| Compound | Symmetry | Method | Result |
|---|---|---|---|
| B1 MgS | - | DFT-r2SCAN | cell volume V 140.9 Å³; number of formula units Z 4 |
| Cl8Ge2MnPb | P-1 | r2SCAN+U+rVV10 | unit-cell volume (Z = 1) 322.6 Å³; volume per atom 26.88 Å³ |
| TiO2 (titanium oxide) | Fd-3m | DFT-r2SCAN | unit cell volume 584.0 Å³; number of atoms in the cell 48 |
| WHfSe3Te | P3m1 | r2SCAN+rVV10 | unit cell volume (12 atoms) 284.4 Å³; volume per atom 23.70 Å³ |
| D019 Fe3Sn | - | OFR2 | unit cell volume (Z = 2) 107.4 Å³ |
| 4H-CdI2 | P63mc | r2SCAN+D3(BJ) | volume of the conventional unit cell 216.8 Å³; number of atoms in the cell 6 |
| Sr2LuBiO6 (strontium lutetium bismuth oxide) | C2/m | DFT-HSE06 | volume of the conventional unit cell (Z = 2) 291.7 Å³ |
| W2Mo2ReC5 | P-6m2 | DFT-PBE | unit-cell volume (Z = 1) 103.8 Å³ |
| CuIn3P2Te2 | P-4m2 | r2SCAN+rVV10 | volume of the conventional unit cell (8 atoms) 220.5 Å³ |
| W2B3 | Imm2 | DFT-r2SCAN | conventional cell volume 97.21 Å³; number of formula units Z 2 |
| tetradymite-type Sb2SeTe2 | R-3m | vdW-DF3-opt2 | conventional cell volume (hexagonal axes) 460.6 Å³; number of atoms in the cell 15 |
| VSn3S8 (vanadium tin sulfide) | P3m1 | r2SCAN+D3(BJ) | unit cell volume (Z = 1) 260.8 Å³; volume per atom 21.74 Å³ |